Simulation summary

With DFT (PBEsol), we obtain for Y2Mo3Sn4 in Immm a lowest plasma frequency of any direction of 0.85 eV, a highest plasma frequency of any direction of 3.67 eV, a root-mean-square Fermi velocity of 2.75 10⁵ m/s, a resistivity times mean free path of 20.7 10⁻¹⁶ Ω m², a resistivity times mean free path, along the best axis of 13.0 10⁻¹⁶ Ω m² and a resistivity times mean free path, along the worst axis of 124.3 10⁻¹⁶ Ω m². Calculations on ZrZnGe in I4/mmm with r2SCAN meta-GGA yield a lowest plasma frequency of any direction of 3.11 eV, a highest plasma frequency of any direction of 4.56 eV, a root-mean-square Fermi velocity of 5.56 10⁵ m/s, a resistivity times mean free path of 17.7 10⁻¹⁶ Ω m², a resistivity times mean free path, along the best axis of 15.0 10⁻¹⁶ Ω m² and a resistivity times mean free path, along the worst axis of 27.7 10⁻¹⁶ Ω m². With r2SCAN meta-GGA, we obtain for Mg5Ga3 in I4/mcm a lowest plasma frequency of any direction of 5.29 eV, a highest plasma frequency of any direction of 5.37 eV, a root-mean-square Fermi velocity of 8.11 10⁵ m/s, a resistivity times mean free path of 15.1 10⁻¹⁶ Ω m², a resistivity times mean free path, along the best axis of 15.0 10⁻¹⁶ Ω m² and a resistivity times mean free path, along the worst axis of 15.3 10⁻¹⁶ Ω m².